Task: estimate the GGA-PBEsol result for B4CO4 (I-4) (at 2.5 GPa).
Answer: average volume per atom 6.6 Å³ per atom

Task: estimate the r2SCAN meta-GGA result for magnesium copper aluminum silicide (Mg9Cu2Al3Si7) (P-6).
Answer: real part of the dielectric constant at a wavelength of 633 nm 17 and imaginary part of the relative permittivity at 633 nm 25

Task: estimate the r2SCAN meta-GGA result for NbAu3 intermetallic (P4/mmm).
Answer: λ_dip (reflectance) 460 nm and R_min at the reflectivity dip 41 %

Q: What does r²SCAN+U give for NiFeHfO5 (Pmmn)?
A: The ρ_calc is 7.27 g/cm³ and the decomposition energy ΔEd (compound minus competing phases) is 201 meV atom⁻¹.

Q: What does r²SCAN + spin-orbit coupling give for CdZn4Te4S (Imm2)?
A: The undoped thermopower at 900 K with ∇T along a is -230 μV/K, the intrinsic b-axis thermopower at 900 K is -747 μV/K and the intrinsic Seebeck coefficient along the c axis at 900 K is -526 μV/K.

Q: What does r2SCAN meta-GGA give for iron aluminum silicide (FeAl2Si) (P63/mmc)?
A: The average volume per atom is 13.1 Å³ per atom.

Task: estimate the r2SCAN meta-GGA result for CsZr2(AsO4)3 (R-3c) (at 300 K).
Answer: median heat-carrier speed 2.2 km/s

Q: What does r2SCAN meta-GGA give for Mg6Ga5Al intermetallic (Immm)?
A: The width of the hyperbolic region is 0.00 eV and the average interband ε₂ between 800 and 2500 nm is 37.

Q: What does r²SCAN+rVV10 shifted to the HSE06 gap give for cesium ruthenium bromide (Cs2RuBr6) (I4/mmm)?
A: The calculated absorption onset relative to the band gap is 0.92 eV, the photon energy at which the direct absorption coefficient reaches 10 μm⁻¹ is 2.77 eV, the 589 nm absorption coefficient due to k-conserving transitions is 0.00 per μm and the photovoltaic efficiency limit of a 0.5 μm film from direct optical transitions is 8.3 %.

Task: estimate the r2SCAN meta-GGA result for Ni2IrCu intermetallic (Cmmm).
Answer: ε2 at 0.5 eV excluding the intraband (Drude) term 123, ε2 at 0.75 eV excluding the intraband (Drude) term 70, ε2 at 1 eV excluding the intraband (Drude) term 57, ε2 at 1.25 eV excluding the intraband (Drude) term 41, ε2 at 1.5 eV excluding the intraband (Drude) term 32 and ε2 at 2 eV excluding the intraband (Drude) term 23

Task: estimate the r2SCAN meta-GGA result for aluminum titanium oxide (AlTi3O6) (R-3).
Answer: modulus of rigidity 70 GPa and elastic modulus 188 GPa

Task: estimate the HSE06 hybrid DFT result for C14H14ClNO6 (P-1).
Answer: calculated band-gap energy 3.80 eV

Task: estimate the r²SCAN+U result for magnesium zinc vanadium oxide (Mg30ZnVO32) (P4/mmm).
Answer: distance to the convex hull 13 meV atom⁻¹ and ρ_calc 3.77 g/cm³

Q: What does r2SCAN meta-GGA give for barium magnesium boride (BaMgB12) (Fm-3m)?
A: The shortest B–B distance is 1.70 Å, the first-neighbor distance r(Ba–B) is 3.08 Å and the first-neighbor distance r(Mg–B) is 3.08 Å.

Task: estimate the HSE06 hybrid DFT result for AuBe5-type ZrNi5 (F-43m).
Answer: magnetization M 0.34 μB/atom

Task: estimate the r²SCAN+rVV10 result for Ba4BiAsI2 (P2/m).
Answer: per-atom electron population of the occupied Ba(5p) states 6.0, centroid of the occupied Ba 5p PDOS (E_VBM = 0) -13.41 eV, per-atom electron population of the occupied Bi(6s) states 1.8, centroid of the occupied Bi 6s PDOS (E_VBM = 0) -9.05 eV, per-atom electron population of the occupied Bi(6p) states 5.0 and centroid of the occupied Bi 6p PDOS (E_VBM = 0) -0.54 eV

Task: estimate the PBEsol+SOC result for the (10-10) facet of Y6FeSn2 intermetallic (P-62m) (7.0 Å film).
Answer: magnetization M 0.00 μB/atom

Task: estimate the r2SCAN meta-GGA result for TaZn8 intermetallic (I4/mmm).
Answer: intraband plasma frequency 4.70 eV, root-mean-square Fermi velocity 5.53 ×10⁵ m/s, interconnect figure of merit ρλ 13.5 ×10⁻¹⁶ Ω m², ωp,min 4.63 eV, largest principal value of ωp 4.85 eV and product of resistivity and electron mean free path along the most favourable axis 13.3 ×10⁻¹⁶ Ω m²

Q: What does r2SCAN meta-GGA give for Y4CTe2Se (P2/m)?
A: The Fermi-level density of states g(EF) in the presence of SOC is 0.34 per eV per atom.

Task: estimate the r2SCAN meta-GGA result for KNa(O2)3 (P-1).
Answer: conduction-band effective mass at 2° from [1−10] 1.9 m_e, conduction-band effective mass at 8° from [110] 16 m_e and electron effective mass me* at 6° from the (001) normal 31 m_e

Task: estimate the r2SCAN meta-GGA result for Ca6PdAg5 intermetallic (Cmmm).
Answer: average Bader volume of Ca 14.8 Å^3, average Bader volume of Pd 34.7 Å^3 and average Bader volume of Ag 33.8 Å^3

Q: What does a learned potential, harmonic, on a structure that the potential relaxed and DFT didn't give for Ga2SbP (I-42d)?
A: The minimum optical mode frequency at Γ from a machine-learning force field (MLFF, imaginary modes negative) is 72 1/cm, the highest Γ-point phonon frequency without LO-TO splitting (machine-learning potential) is 364 1/cm, the lowest vibrational wavenumber among modes that double the unit cell (machine-learned force field, negative when imaginary) is 57 1/cm, the frequency of the most unstable phonon mode with a machine-learned interatomic potential (negative, or 0 if all modes are stable) is 0 1/cm, the highest phonon wavenumber calculated with a machine-learning force field is 377 1/cm and the average phonon frequency from a machine-learning interatomic potential is 198 1/cm.

Q: What does r2SCAN meta-GGA give for barium lanthanum copper oxide (BaLaCuO4) (I4mm) (+1% biaxial strain in the (001) plane)?
A: The lowest optical-branch frequency at the BZ center (negative for an imaginary mode) is 94.54 1/cm.

Task: estimate the HSE06 + spin-orbit coupling result for holes in the valence band of sodium monouranate (Pbam).
Answer: peak relaxation-time-normalized power factor at 300 K 6.7 ×10¹⁰ W/(m K² s), peak relaxation-time-normalized power factor at 600 K 14 ×10¹⁰ W/(m K² s) and peak relaxation-time-normalized power factor at 900 K 19 ×10¹⁰ W/(m K² s)